Formula & Space group & Theory & Result \\
\hline
Fe3Sn & #194 & DFT (PBEsol) & unit cell volume 105.8 Å³; number of atoms in the cell 8 \\
YScIn6 & P4/mmm & r2SCAN meta-GGA & volume of the unit cell (8 atoms) 191.9 Å³; volume per atom 23.99 Å³ \\
NiIr3Pt3Ag3 & #166 & r2SCAN meta-GGA & conventional cell volume (hexagonal axes, 60 atoms) 906.0 Å³; volume per atom 15.10 Å³ \\
Co2CrO6 & P-31m & r2SCAN+rVV10 & cell volume 87.57 Å³; number of atoms in the cell 9 \\